Simulation summary

At the r²SCAN+rVV10 with HSE06 band edges level, F-43m ScNiSb(110) on Imma SiB3(010) shows a valence-band edge of the film above that of the substrate of 1.30 eV and a conduction-band edge of the film above that of the substrate of -0.53 eV.
At the r²SCAN level, monoclinic Co1 Ni1 Y3 (C2/m) shows a K_0 of 56 GPa.
According to MACE-MPA-0+D3(BJ) (machine-learned potential), triclinic Br1 Cl2 I1 (P1̄) (at 2 GPa) has a lowest optical phonon frequency at Γ (imaginary shown as negative) of 52.46 1/cm.
At the r²SCAN level, hexagonal C1 Ga1 Mn1 Nb1 (P6̄m2) (in the VMnGaC lattice) shows a magnetization M of 0.7 μ_B/atom.
According to r²SCAN, orthorhombic Ag4 In3 Sn1 (Pmm2) has an average Bader volume per Ag atom of 20.5 Å3, an average Bader volume per In atom of 21.7 Å3 and an average Bader volume per Sn atom of 23.7 Å3.
At the r²SCAN+rVV10 level, monoclinic Hf1 S6 Te2 (C2/m) shows an electric field gradient V_zz at Hf of -6.89 ×10²¹ V/m², a Hf quadrupolar asymmetry parameter η_Q of 0.63, a size of the Hf NMR quadrupolar coupling C_Q of 562 MHz, a highest NQR transition frequency for Hf of 115 MHz, an electric field gradient V_zz at Te of 3.42 ×10²¹ V/m² and a Te quadrupolar asymmetry parameter η_Q of 0.05.
According to r²SCAN+rVV10, rhombohedral As3 La8 P1 Se4 (R3̄m) has a λ at the reflectance dip of 390 nm and a reflectivity at the bottom of the spectral dip of 24 %.
At the HSE06 level, Ca4BiTe2I (I4/mmm) shows an average volume per atom of 34 A^3/atom.